First-principles data

compound & symmetry & method & result \\
\hline
CrS2 & No. 164 & r²SCAN+D3(BJ) & cell volume V (Z = 1) 48.21 Å³ \\
CoMnSe2 & No. 8 & r²SCAN & unit cell volume 165.8 Å³; number of formula units Z 2 \\
Mg3ZnS4 & R-3m & r²SCAN+D3(BJ) & volume of the unit cell (hexagonal axes) 406.5 Å³; number of atoms in the cell 24 \\
Hg4Se2Te5Zn3 & No. 160 & PET-OMat-S (machine-learned potential) & volume of the conventional unit cell (hexagonal axes) 1343 Å³; number of atoms in the cell 42; volume per atom 31.97 Å³ \\
double perovskite Ba2O6TaYb & - & revPBE & unit-cell volume (40 atoms) 620.0 Å³ \\
Au2LaSi2 & No. 69 & r²SCAN+SOC & unit cell volume (20 atoms) 389.6 Å³ \\
Th2BeAlSi2 & Imm2 & r²SCAN & unit cell volume (Z = 2) 244.3 Å³ \\
Cs2PtF6 & P-3m1 & GGA-PBE & volume of the conventional unit cell 183.7 Å³; number of formula units Z 1 \\
CsF4KRb2 & No. 123 & BEEF-vdW & volume of the conventional unit cell 202.3 Å³; number of formula units Z 1 \\
MoRh & No. 187 & GGA-PBEsol & unit cell volume (2 atoms) 28.59 Å³; volume per atom 14.29 Å³ \\
BrCl5In3 & No. 65 & r²SCAN+rVV10 & unit cell volume (36 atoms) 1112 Å³ \\
FrO6TaTe & No. 149 & r²SCAN & unit cell volume (9 atoms) 169.5 Å³ \\
δ-WN & P-6m2 & GGA-PBE & volume of the conventional unit cell (2 atoms) 20.83 Å³; volume per atom 10.42 Å³ \\
double perovskite Cl6Cs2CuSb & - & r²SCAN+U+rVV10 & volume of the conventional unit cell 1104 Å³; number of atoms in the cell 40 \\
FeMnP4 & No. 18 & GGA-PBE & cell volume V 155.9 Å³; number of formula units Z 2 \\
Au2CoF12Fe & No. 2 & rev-vdW-DF2 & unit-cell volume 217.1 Å³; number of formula units Z 1; volume per atom 13.57 Å³ \\